Compound, Space group, Method, Remark, Highest phonon wavenumber at q = 0 (without LO–TO splitting) [cm^-1]
orthorhombic SrCaZnGa, Amm2, PET-OMat-S (machine-learned potential), doubtful: it relaxed to a cell whose proportions differ from the given one's by over 8%; without LO-TO splitting, 165